Calculated properties

| Formula | Symmetry | Functional | Remark | Pugh ratio (K/G) | Compressional wave velocity [km/s] | Shear sound velocity [km/s] | Average sound speed v$_{avg}$ [km/s] | T$_{Debye}$ [K] | Minimum lattice thermal conductivity [W/m·K] |
|---|---|---|---|---|---|---|---|---|---|
| Mg2MnRhAs2 | Ibam | r2SCAN | metallic, and in good metals electrons carry most of the heat | 2.16 | 5.01 | 2.68 | 2.99 | 346 | 0.87 |
| iridium zirconium germanide Ir$_{2}$ZrGe | Cmcm, orthorhombic | r2SCAN | metallic, and in good metals electrons carry most of the heat | 3.31 | 4.71 | 2.19 | 2.46 | 290 | 0.79 |